FeCO3 in C2/c
functional: r2SCAN+U
net magnetic moment: 0.00 μB/formula unit

orthorhombic CuTaS3 in Cmcm
functional: r²SCAN
net moment per formula unit: 0.00 μB

CsIrPtSi2 in I-4m2
functional: r²SCAN
total magnetic moment per formula unit: 0.00 μB

orthorhombic CdPt2Ru3O12 in Cmmm
functional: r²SCAN
magnetic moment per formula unit: 0.00 μB

rhombohedral Ba3Cd2Sb2Te2 in R-3m
functional: r2SCAN+rVV10
total magnetic moment: 0.00 μB per formula unit

orthorhombic Li2ScMnF7 in Imma
functional: PBE+U
net moment: 0.00 μB/formula unit

rhombohedral Pr2SeH4 in R-3m
functional: MGGAC
remark: another spin order may be lower
net magnetic moment: 4.00 μB/formula unit

KAgRuCl6 in P312
functional: HLE17
remark: another spin order may be lower
magnetic moment: 2.00 μB/formula unit

GdOH in P4/nmm
functional: LDA
remark: other calculations of this phase find no net moment
total magnetic moment per formula unit: 7.00 μB

LiPa2PuS4 in P2/m
functional: r²SCAN
magnetic moment: 3.08 μB/formula unit

hexagonal GdCu2Al3 in P6/mmm
functional: r²SCAN
remark: another spin order may be lower
total spin moment: 7.13 μB/formula unit

tetragonal Mn3Fe3Ga2 in P-4m2
functional: r²SCAN
total magnetic moment per formula unit: 7.35 μB